Simulation summary

Compound; Space group; Theory; Result
NaAlAsH; P63mc; DFT-PBEsol; "cell volume (Z = 2) 148.0 Å³; volume per atom 18.50 Å³"
W2Se3Te; C2/m; rVV10; "cell volume 547.2 Å³; number of formula units Z 4"
chalcopyrite AgInSe2; -; DFT-PBEsol; cell volume (16 atoms) 437.0 Å³
copper scandium oxide (CuScO); P-3; DFT-r2SCAN; "cell volume (72 atoms) 938.9 Å³; volume per atom 13.04 Å³"
intermetallic NiAg3; P4/mmm; EAM (force field); cell volume (Z = 1) 63.53 Å³
hafnium palladium antimonide (Hf2PdSb3); P-4m2; DFT-r2SCAN; "cell volume 132.8 Å³; number of formula units Z 1"
W2Ag2CuAl3; P4mm; PET-MAD-S 1.6 (machine-learned potential); "cell volume 121.0 Å³; number of atoms in the cell 8; volume per atom 15.13 Å³"
L12 TiPd3; Pm-3m; DFT-PBEsol; cell volume (Z = 1) 57.79 Å³
Sb4Al4NAs7; R3m; DFT-r2SCAN; "cell volume (hexagonal axes) 1235 Å³; number of atoms in the cell 48"
nickel selenide (NiSe); P63/m; MACE-MPA-0 (machine-learned potential); "cell volume 253.3 Å³; number of formula units Z 6"
TiSnS4; Imma; DFT (LDA); "cell volume 488.5 Å³; number of formula units Z 4"
LaBiMgO3(TeO3); R3; DFT-r2SCAN; "cell volume (hexagonal axes) 466.5 Å³; number of atoms in the cell 30"